Simulation summary

Formula	Space group	Method	Result
monoclinic Pb3S2Se	C2/c	DFT-r2SCAN	cell volume V 662.3 Å³; number of atoms in the cell 24
Co5Ni4	I4/mmm	DFT-r2SCAN	conventional cell volume (Z = 2) 190.9 Å³
tetragonal VRhPdCu	P4mm	DFT-r2SCAN	unit cell volume (4 atoms) 53.96 Å³
orthorhombic Be4Se3O	Amm2	DFT-PBEsol	cell volume (16 atoms) 234.1 Å³
Ta2HfS2Se4	P3m1	rev-vdW-DF2	volume of the conventional unit cell 203.5 Å³; number of formula units Z 1
Na2BiInCl6	R3	r2SCAN+rVV10	conventional cell volume (hexagonal axes) 842.7 Å³; number of formula units Z 3
orthorhombic Co4Ni	Immm	PET-OMat-S (machine-learned potential)	unit-cell volume 108.3 Å³; number of formula units Z 2; volume per atom 10.83 Å³
rhombohedral KLaSSe	R3m	DFT-PBEsol	unit cell volume (hexagonal axes) 356.4 Å³; number of formula units Z 3
tetragonal Mn2Co5Sb	P4/mmm	DFT-r2SCAN	cell volume 100.4 Å³; number of formula units Z 1
CrMg3	I4/mmm	DFT-HSE06	conventional cell volume (Z = 4) 338.8 Å³
rhombohedral CsPbF3 (cesium lead fluoride)	R3c	PBE0	conventional cell volume (hexagonal axes) 682.8 Å³; number of formula units Z 6
NbMn	Cmmm	DFT-PBEsol	volume of the conventional unit cell (Z = 2) 56.12 Å³; volume per atom 14.03 Å³